DFT results

1. Hf6MoAl (I4/mmm, No. 139): r²SCAN reflectance at a wavelength of 450 nm 53 %, reflectance at a wavelength of 550 nm 54 %, reflectance at a wavelength of 633 nm 57 %, reflectance at a wavelength of 650 nm 57 %
2. Zr3Rh2AuAl3 (P-62m): r²SCAN reflectance at a wavelength of 450 nm 51 %, reflectance at a wavelength of 550 nm 58 %, reflectance at a wavelength of 633 nm 56 %, reflectance at a wavelength of 650 nm 58 %
3. Zr2Ru5GaB2 (P4/mbm, No. 127): r²SCAN reflectance at a wavelength of 450 nm 50 %, reflectance at a wavelength of 550 nm 46 %, reflectance at a wavelength of 633 nm 48 %, reflectance at a wavelength of 650 nm 48 %
4. V3CrMn4 (P4/mmm, No. 123): r²SCAN reflectance at a wavelength of 450 nm 45 %, reflectance at a wavelength of 550 nm 45 %, reflectance at a wavelength of 633 nm 51 %, reflectance at a wavelength of 650 nm 53 %
5. LaPt3Ge (I4mm, No. 107): r²SCAN reflectance at a wavelength of 450 nm 46 %, reflectance at a wavelength of 550 nm 55 %, reflectance at a wavelength of 633 nm 49 %, reflectance at a wavelength of 650 nm 48 %
6. Fr2GdF6 (P-62m, No. 189): r²SCAN reflectance at a wavelength of 450 nm 4 %, reflectance at a wavelength of 550 nm 3 %, reflectance at a wavelength of 633 nm 2 %, reflectance at a wavelength of 650 nm 2 %
7. Sc2Rh5B2P (P4/mbm): r²SCAN reflectance at a wavelength of 450 nm 48 %, reflectance at a wavelength of 550 nm 49 %, reflectance at a wavelength of 633 nm 48 %, reflectance at a wavelength of 650 nm 48 %
8. PdAu6 (P4/mmm, No. 123): r²SCAN reflectance at a wavelength of 450 nm 51 %, reflectance at a wavelength of 550 nm 53 %, reflectance at a wavelength of 633 nm 58 %, reflectance at a wavelength of 650 nm 59 %